First-principles data

Q: What does DFT-r2SCAN give for TlBeF3 (Cmc2_1)?
A: The magnetic moment is 0.00 μB/atom.

Task: estimate the DFT-r2SCAN result for TaZnAl (P4_122).
Answer: magnetic moment 0.00 μB/atom

Q: What does DFT-r2SCAN give for Cs2KBi (F-43m)?
A: The magnetic moment is 0.00 μB/atom.

Q: What does DFT-PBEsol give for C15 TaV2 (Fd-3m)?
A: The magnetic moment is 0.00 μB/atom.

Task: estimate the DFT-r2SCAN result for Li3VS4 (Pmn2_1).
Answer: magnetic moment 0.00 μB/atom

Q: What does r2SCAN+rVV10 give for Pb4MnSe5 (R-3m)?
A: The magnetic moment is 0.00 μB/atom.

Task: estimate the DFT-PBE result for CaMgSc4O8 (F-43m).
Answer: magnetic moment 0.00 μB/atom

Q: What does DFT-r2SCAN give for Ta2MoB4 (Imm2)?
A: The magnetic moment is 0.00 μB/atom.

Task: estimate the DFT-r2SCAN result for LuU2O6 (Immm).
Answer: magnetic moment 0.33 μB/atom

Task: estimate the DFT-r2SCAN result for CsGaHP3O10 (C2).
Answer: magnetic moment 0.00 μB/atom

Task: estimate the DFT-r2SCAN result for Ba5SrSi2O10 (Fmm2).
Answer: magnetic moment 0.00 μB/atom

Task: estimate the r2SCAN+U result for Li2NiFe2O5 (Cmcm).
Answer: magnetic moment 0.00 μB/atom

Task: estimate the DFT-PBE result for MgTaS3 (Cmcm).
Answer: magnetic moment 0.00 μB/atom

Task: estimate the r2SCAN+rVV10 result for cesium hexabromohafnate (Cs2HfBr6) (P-3m1).
Answer: magnetic moment 0.00 μB/atom

Task: estimate the DFT-HSE06 result for lutetium oxide chloride (LuOCl) (P4/nmm).
Answer: magnetic moment 0.00 μB/atom

Q: What does r2SCAN+rVV10 give for NdAgSb2 (P4/nmm) (remark: 4f moments left out)?
A: The magnetic moment is 0.00 μB/atom.

Q: What does r2SCAN+U give for Mg2MnWO6 (P-1)?
A: The magnetic moment is 0.00 μB/atom.

Q: What does DFT-PBEsol give for dilithium oxide (Li2O) (Fm-3m)?
A: The magnetic moment is 0.00 μB/atom.

Q: What does optB86b-vdW give for cadmium hydroxide fluoride (Cd(OH)F) (Pmn2_1)?
A: The magnetic moment is 0.00 μB/atom.

Task: estimate the DFT-r2SCAN result for Ca5Ga3 (I4/mcm).
Answer: magnetic moment 0.00 μB/atom

Q: What does r2SCAN+rVV10 give for Sc2GeTe (R-3m)?
A: The magnetic moment is 0.00 μB/atom.

Task: estimate the r2SCAN+rVV10 result for Tm2Ti2O5Te2 (I4/mmm) (remark: 4f moments left out).
Answer: magnetic moment 0.00 μB/atom

Task: estimate the r2SCAN+U result for Rb2CrO3 (Cmce).
Answer: magnetic moment 0.00 μB/atom

Task: estimate the r2SCAN+rVV10 result for Sc6Pt8F3 (Pm-3m).
Answer: magnetic moment 0.06 μB/atom

Q: What does DFT-r2SCAN give for K2Cu2TeO6 (C2/m)?
A: The magnetic moment is 0.00 μB/atom.

Task: estimate the DFT-r2SCAN result for SnNb3S6 (P-6m2) (remark: the magnetic order is undecided).
Answer: magnetic moment 0.11 μB/atom

Q: What does r2SCAN+D4 give for YTiCl7 (R3)?
A: The magnetic moment is 0.00 μB/atom.

Task: estimate the r2SCAN+rVV10 result for Ni2TiS3 (P63/mmc).
Answer: magnetic moment 0.00 μB/atom

Task: estimate the DFT-r2SCAN result for Cs3BeI5 (I4/mcm).
Answer: magnetic moment 0.00 μB/atom

Q: What does DFT-r2SCAN give for HfTaB4 (P6/mmm)?
A: The magnetic moment is 0.00 μB/atom.

Task: estimate the DFT-r2SCAN result for ZrCo (Cmcm).
Answer: magnetic moment 0.00 μB/atom

Q: What does DFT-r2SCAN give for KY(SeO3)2 (Pnma)?
A: The magnetic moment is 0.00 μB/atom.